Calculated properties

sinoite (disilicon dinitride oxide)
functional: r²SCANh
unit cell volume (20 atoms): 236.0 Å³

Sc-Fe-Al compound Sc₄FeAl (space group C2/c)
functional: r2SCAN meta-GGA
unit cell volume: 509.5 Å³
number of atoms in the cell: 24
volume per atom: 21.23 Å³

Cs₂CdS₂ (cesium cadmium sulfide) (space group Ibam)
functional: r2SCAN meta-GGA
unit cell volume: 705.6 Å³
number of formula units Z: 4
volume per atom: 35.28 Å³

Ru-Pt-Ni compound Ru₂PtNi (space group Pmmm)
functional: DFT (PBEsol)
unit cell volume: 52.39 Å³
number of formula units Z: 1
volume per atom: 13.10 Å³

W-Co compound WCo₂ (space group Fd-3m)
functional: r2SCAN meta-GGA
unit cell volume (Z = 8): 294.6 Å³

Cs₂BaIrO₄ (cesium barium iridium oxide) (space group I-4m2)
functional: HSE06 hybrid DFT
remark: not the ground state
unit cell volume: 333.9 Å³
number of atoms in the cell: 16
volume per atom: 20.87 Å³

CoNiAs₂ (cobalt nickel arsenide) (space group P-3m1)
functional: SevenNet-0 (machine-learned potential)
unit cell volume (Z = 1): 56.38 Å³
volume per atom: 14.10 Å³

clinopyroxene magnesium metagermanate
functional: r2SCAN meta-GGA
unit cell volume (Z = 8): 434.8 Å³
volume per atom: 10.87 Å³

SnSO4 (space group Pnma)
functional: rVV10
unit cell volume: 332.4 Å³
number of formula units Z: 4

Ca₅Ta₄O₁₅ (calcium tantalum oxide) (space group P-3c1)
functional: r²SCANh
unit cell volume: 601.9 Å³
number of formula units Z: 2
volume per atom: 12.54 Å³

selenium nitride (Se₄N₄) (space group C2/c)
functional: r²SCAN+rVV10
unit cell volume (32 atoms): 579.5 Å³
volume per atom: 18.11 Å³

MgY₃GaSi (magnesium yttrium gallium silicide) (space group I4/mmm)
functional: HSE06 hybrid DFT
unit cell volume: 567.8 Å³
number of atoms in the cell: 24

Fe-Ru compound Fe₇Ru (space group Im-3m)
functional: DFT-LDA
unit cell volume: 174.3 Å³
number of formula units Z: 2

C10H13CuN3O7 (space group P-1)
functional: r²SCAN+rVV10
unit cell volume: 617.4 Å³
number of formula units Z: 2

Tl₂Hg₃S₄ (thallium mercury sulfide) (space group C2/c)
functional: MS2
unit cell volume (Z = 4): 937.1 Å³

chalcopyrite-type zinc silicon diphosphide
functional: HSE06+D3
unit cell volume (Z = 4): 294.6 Å³

Mg2CdZnS4 (space group Cm)
functional: DFT (PBEsol)
unit cell volume: 355.3 Å³
number of formula units Z: 2

Pb₅ZnSTe₅ (space group P3m1)
functional: DFT (PBEsol)
unit cell volume: 466.7 Å³
number of atoms in the cell: 12
volume per atom: 38.89 Å³

Hf₄CN (space group Cmmm)
functional: r²SCAN+D3(BJ)-ATM
unit cell volume (12 atoms): 188.5 Å³

Sn₂CdZnO₄ (tin cadmium zinc oxide) (space group P4/mmm)
functional: DFT (PBE)
unit cell volume: 115.3 Å³
number of formula units Z: 1
volume per atom: 14.41 Å³

In₂GaN₃ (indium gallium nitride) (space group Immm)
functional: r2SCAN meta-GGA
unit cell volume: 139.7 Å³
number of atoms in the cell: 12

Sc-Mo compound Sc₃Mo₄ (space group I4/mmm)
functional: DFT (PBEsol)
unit cell volume: 253.4 Å³
number of formula units Z: 2

In₈Bi₃P₅ (indium bismuth phosphide) (space group C2)
functional: r2SCAN meta-GGA
unit cell volume: 1014 Å³
number of atoms in the cell: 32

AuInO₂ (gold indium oxide) (space group P4mm)
functional: PBE+D3(BJ)
unit cell volume (4 atoms): 59.97 Å³
volume per atom: 14.99 Å³